GGA-PBEsol gives Ga3YN4 (P3m1, #156) a unit cell volume of 102.9 Å³ and a number of atoms in the cell of 8.

GGA-PBEsol gives NbNiAl2 (I-4m2, #119) a unit cell volume (8 atoms) of 115.3 Å³ and a volume per atom of 14.41 Å³.

MACE-MPA-0 (machine-learned potential) predicts that Ge5S2SeTe2 (Cm, #8) has a unit cell volume of 501.3 Å³ and a number of formula units Z of 2.

GGA-PBEsol predicts that WIr2Al (P4/mmm) has a unit cell volume (4 atoms) of 56.15 Å³.